Formula; Space group; System; Functional; Remark; Result
Y5GaS5; C2/m; -; r2SCAN; -; density of states at the Fermi level 0.13 per eV per atom
ZrAl3 on GaN(0001); -; -; r2SCAN; -; interfacial energy 0.01 J/m²
K3Cu2HP4O14; P-1; -; r2SCAN; has imaginary modes; "most negative vibrational frequency of the lattice -308 1/cm; max. phonon frequency 1424 1/cm; highest zone-center longitudinal optical phonon frequency 1424 1/cm"
C9H9Br2CuN2; C2/m; positive charge carriers (holes); HSE06+SOC; The holes are so heavy that they may hop rather than move in bands, which the calculation assumes; "300 K Seebeck coefficient when doped to 1e+18 carriers per cubic centimeter 723 μV/K; 300 K Seebeck coefficient when doped to 1e+19 carriers per cubic centimeter 524 μV/K; 300 K Seebeck coefficient when doped to 1e+20 carriers per cubic centimeter 326 μV/K; 300 K Seebeck coefficient when doped to 1e+21 carriers per cubic centimeter 130 μV/K"
Pb6PoSe5; C2/m; -; r2SCAN+rVV10; -; "distance to the convex hull 19 meV per atom; cohesive energy E_c 3.48 eV per atom; crystallographic density D_x 8.48 g/cc; SOC-corrected formation energy -0.485 eV per atom"
MnGeTe4; P2/m; -; r2SCAN+SOC; -; m_orb(Mn) for M ∥ b 0.065 Bohr magnetons
VWSb; I4/mmm; 121Sb Mössbauer spectrum; r2SCAN+rVV10; -; "isomer shift at Sb nuclei (InSb standard) -1.87 mm/s; e²qQ for Sb 6.09 mm/s; principal EFG component V_zz at the Sb site -13.9 ×10²¹ V/m²; Sb quadrupolar asymmetry parameter η_Q 0.00"
Mg8Ga(100) surface; I4/mmm; top layer half a layer of Mg2Ga, then 2 Mg; r2SCAN; -; vacuum work function 3.70 eV
VCuAl; P4/nmm; -; PBEsol; -; "average DOS within approximately ±0.2 eV of the Fermi level 0.498 states/eV per atom; Hill shear modulus 80.68 GPa; polycrystalline Young's modulus (Hill) 205.6 GPa; elastic modulus C11 218.4 GPa; elastic modulus C12 132.5 GPa; elastic modulus C13 106.5 GPa"
CuAu-I-type platinum manganese; -; -; HSEsol; in its own antiferromagnetic order; magnetic moment per atom 0.00 μ_B/atom
CaY2Zn9; R-3m; -; r2SCAN; -; "Ca-3d N(E_F) per eV per Ca atom 0.58; Y-4d N(E_F) per eV per Y atom 1.30; Zn-3d N(E_F) per eV per Zn atom 0.011"
CaCu5-type SrPt5; -; -; r2SCAN; -; "imaginary dielectric function ε_2 (interband only) at 0.5 eV 112; imaginary dielectric function ε_2 (interband only) at 0.75 eV 55; imaginary dielectric function ε_2 (interband only) at 1 eV 52; imaginary dielectric function ε_2 (interband only) at 1.25 eV 39; imaginary dielectric function ε_2 (interband only) at 1.5 eV 28; imaginary dielectric function ε_2 (interband only) at 2 eV 20"